DFT results

CoNiAl2 [Fm-3m], on the lattice of NiAgAl2 by PBEsol+DMFT => Sommerfeld constant 17.476 mJ/(mol K²)
Nb [Fddd], -0.75% biaxial strain in the (010) plane by PBEsol+DMFT => Sommerfeld constant 2.885 mJ/(mol K²) [experiment: unstrained Nb (Im-3m): Sommerfeld coefficient = 7.8 mJ/(mol K²) (normal state, critically selected value, low-temperature calorimetry)]
C6H8Cl6Cu2N4 [P-1], biaxial ε_∥ = -2.4%, (001) plane by PBEsol+DMFT (remark: not the ground state) => Sommerfeld constant 31.51 mJ/(mol K²)
YZrCo2Al [Imm2] by PBEsol+DMFT => Sommerfeld constant 13.010 mJ/(mol K²)
V4SiS8 [F-43m] by PBEsol+DMFT => Sommerfeld constant 46.70 mJ/(mol K²)
B2 FeAl, uniaxially strained by +1% along [110] by PBEsol+DMFT => Sommerfeld constant 11.694 mJ/(mol K²)
TaNiP [Pnma] by PBEsol+DMFT => Sommerfeld constant 0.867 mJ/(mol K²)
VHg [P21/m] by PBEsol+DMFT => Sommerfeld constant 7.694 mJ/(mol K²)
CoPtNi6 [P-6m2] by PBEsol+DMFT => Sommerfeld constant 183.12 mJ/(mol K²)
VC [Cmcm], constrained to the VB lattice by PBEsol+DMFT => Sommerfeld constant 4.596 mJ/(mol K²) [experiment: unstrained VC (Fm-3m): Sommerfeld coefficient = 3.14 mJ/(mol K²) (nearly stoichiometric, composition closest to 1:1)]
Ti3Te [Pm-3n], uniaxially strained by +1% along [001] by PBEsol+DMFT => Sommerfeld constant 19.464 mJ/(mol K²)
Ti2RuZn [P4/mmm] by PBEsol+DMFT => Sommerfeld constant 4.372 mJ/(mol K²)